Within r²SCAN+U, double perovskite MoCoBa2O6 is found to have an energy separation to the next valence band of the same spin of 0.01 eV. cesium samarium sulfide (CsSmS2) [P6_3/mmc, no. 194] was studied in SevenNet-l3i5 (machine-learned potential), where its elastic stiffness constant C44 equals 17.84 GPa and its VRH Poisson's ratio equals 0.270. Within r²SCAN+rVV10, Tl2PrPmSe4 [P2/m] is found to have a volume of 30.4 Å^3/atom. intermetallic YbCuGa3 [C2/m, no. 12] was studied in DFT-r2SCAN, where its Yb 5d projected DOS at the Fermi level (states/eV per Yb atom) equals 0.37, its Yb 4f projected DOS at the Fermi level (states/eV per Yb atom) equals 1.04, its Cu 3d projected DOS at the Fermi level (states/eV per Cu atom) equals 0.087, its Ga 4s projected DOS at the Fermi level (states/eV per Ga atom) equals 0.044 and its Ga 4p projected DOS at the Fermi level (states/eV per Ga atom) equals 0.24. Within r²SCAN+U and HSE06, lanthanum manganese vanadium oxide (La2MnVO6) [P2_1/c, no. 14] is found to have an ωLO,max of 673 1/cm. Within r²SCAN+rVV10, potassium copper titanium telluride (K2Cu2TiTe4) [C222, no. 21] is found to have a mean Bader basin volume V_Bader of K of 22.1 Å³, a mean Bader basin volume V_Bader of Cu of 16.5 Å³, a mean Bader basin volume V_Bader of Ti of 11.8 Å³ and a mean Bader basin volume V_Bader of Te of 42.3 Å³. potassium cerium indium bromide (KCeIn2Br6) [R3, no. 146] was studied in r²SCAN+U, where its number of 3p electrons per potassium atom in filled states equals 6.0, its mean energy of the filled potassium 3p states measured from the valence band edge equals -13.10 eV, its number of 5d electrons per cerium atom in filled states equals 1.6, its number of 4f electrons per cerium atom in filled states equals 1.2, its mean energy of the filled cerium 4f states measured from the valence band edge equals -0.12 eV and its number of 5s electrons per indium atom in filled states equals 1.9. intermetallic Ta5VW6 [Immm, no. 71] was studied in DFT-r2SCAN, where its shortest V–W bond length equals 2.74 Å and its shortest Ta–W bond length equals 2.75 Å. Within DFT-PBEsol, a lead substitutional on silicon (next to 4 Ge) in Sn3Ge8Si3 [P1, no. 1] (1 out of 6) is found to have a N(E) within ~0.4 eV of EF of 0.103 states/eV per atom. Within PET-OMat-S (machine-learned potential), intermetallic Ni3Al5 [C2/m, no. 12] is found to have a ΔHf of -0.42 eV/atom. Within DFT-r2SCAN, HfPtCuZn [F-43m] is found to have a shear modulus G of 25.1 GPa, a Young's modulus of 71.7 GPa, a transverse contraction ratio of 0.43, a calculated density of 13.5 g/cm³, a B of 168 GPa and a universal anisotropy factor AU of 1.9. Within DFT-r2SCAN, Hf4Ge2CN [P-3m1, no. 164] is found to have an electric field gradient Vzz at Ge of -18.0 ×10²¹ V/m², an EFG asymmetry parameter η at the Ge site of 0.00, a magnitude of the Ge quadrupole coupling constant of 85.1 MHz, a max. NQR freq. (Ge) of 14.2 MHz, an electric field gradient Vzz at C of 0.25 ×10²¹ V/m² and an EFG asymmetry parameter η at the C site of 0.00. Within r²SCAN+rVV10, a neutral vacant manganese site in magnesium manganese telluride (Mg3MnTe4) [P-4m2, no. 115] (Mn-rich limit) is found to have a formation energy before relaxation of 3.24 eV and a net moment change of 3 Bohr magnetons. ZrThGe2O8 [I-4m2, no. 119] was studied in r²SCAN shifted to the HSE06 gap, where its refractive index in the long-wavelength limit equals 1.91, its electronic dielectric constant equals 3.65, its n(589 nm) equals 1.94, its long-wavelength birefringence equals 0.074, its birefringence value (Δn) at λ = 589 nm equals 0.076 and its νd equals 46. intermetallic In2Ga7Sn [Cmmm, no. 65] was studied in DFT-r2SCAN, where its interband contribution to ε2 at 0.5 eV equals 161, its interband contribution to ε2 at 0.75 eV equals 122, its interband contribution to ε2 at 1 eV equals 92, its interband contribution to ε2 at 1.25 eV equals 63, its interband contribution to ε2 at 1.5 eV equals 50 and its interband contribution to ε2 at 2 eV equals 27. Interstitial sulfur in MgIn2S4 (magnesium indium sulfide) [Fd-3m, no. 227] was studied in r²SCAN with HSE06 band edges (remark: further charges may be stable), where its PL band width W(300 K) for electron capture by the +1 state equals 0.40 eV.